Simulation summary

## Au2P2S6 [C2/m, no. 12]
r2SCAN+rVV10 results
intensity reflection coefficient at 450 nm: 20 %
intensity reflection coefficient at 550 nm: 22 %
intensity reflection coefficient at 633 nm: 22 %
intensity reflection coefficient at 650 nm: 23 %

## Y3HfIr4 [P4/mmm]
r2SCAN results
intensity reflection coefficient at 450 nm: 36 %
intensity reflection coefficient at 550 nm: 47 %
intensity reflection coefficient at 633 nm: 59 %
intensity reflection coefficient at 650 nm: 60 %

## ScZr2Ag [Cm, no. 8]
r2SCAN results
intensity reflection coefficient at 450 nm: 57 %
intensity reflection coefficient at 550 nm: 59 %
intensity reflection coefficient at 633 nm: 60 %
intensity reflection coefficient at 650 nm: 60 %

## Ni2TaIn [P4/mmm]
r2SCAN results
intensity reflection coefficient at 450 nm: 49 %
intensity reflection coefficient at 550 nm: 48 %
intensity reflection coefficient at 633 nm: 43 %
intensity reflection coefficient at 650 nm: 43 %